Simulation summary

Q: What does r²SCAN with spin–orbit coupling give for conduction-band electrons in ZnBaB2O5 in No. 5?
A: The Seebeck coefficient at 900 K and a carrier concentration of 1e+18 cm⁻³ is -554 μV/K, the Seebeck coefficient at 900 K and a carrier concentration of 1e+19 cm⁻³ is -357 μV/K and the Seebeck coefficient at 900 K and a carrier concentration of 1e+20 cm⁻³ is -172 μV/K.

Task: estimate the DD-RSH-CAM result for MgO in Pm-3m (at 16 GPa).
Answer: computed band gap Eg 6.85 eV
As measured, MgO (rocksalt, Fm-3m) at ambient pressure has a band gap of 7.67 eV (direct).